Calculated properties

## CsKO2 [P-62m]
r²SCAN results
ΔEf: -1.13 eV/atom

## Nb3MoN4 [P-6m2]
GGA-PBEsol results
ΔEf: -1.06 eV/atom

## NaLi₂As [#225]
r²SCAN results
ΔEf: -0.71 eV/atom

## KSbSe₂ [#13]
GGA-PBE results
ΔEf: -0.71 eV/atom

## Ru₂IrSb₃S₃ [#7]
GGA-PBE results
ΔEf: -0.42 eV/atom

## ZrMn₂N [#123]
r2SCAN+rVV10 results
ΔEf: -0.96 eV/atom

## CsRb₂P [#194]
r2SCAN+rVV10 results
ΔEf: -0.29 eV/atom

## Na5SbS4 [Cmc21]
r²SCAN results
ΔEf: -1.07 eV/atom

## Li₅MgAlSn [#160], spin polarization neglected
r²SCAN results
ΔEf: -0.24 eV/atom

## AuAlSiSe4 [I-4]
r²SCAN results
ΔEf: -0.55 eV/atom

## BaTi2SnO6 [P4mm]
r²SCAN results
ΔEf: -2.89 eV/atom

## HfAuGa [F-43m]
r²SCAN results
ΔEf: -0.58 eV/atom